Calculated properties

Q: What does r²SCAN+rVV10 give for ZnPrCsTe3 (Cmcm) (evaluated at temperature T = 300 K)?
A: The lattice thermal conductivity (a) is 1.5 W/(m K), the lattice thermal conductivity (b) is 0.39 W/(m K) and the lattice thermal conductivity (c) is 0.84 W/(m K).

Task: estimate the hybrid DFT (HSE06) result for B4P3Sb (Amm2) (-0.75% uniaxial strain along [001]).
Answer: computed band gap 1.09 eV

Task: estimate the DFT (r2SCAN) result for In5Co2Ti4 (P2/m).
Answer: mean field temperature 364 K

Q: What does hybrid DFT (HSE06) give for UK2I5 (Pnma)?
A: The computed band gap is 2.87 eV.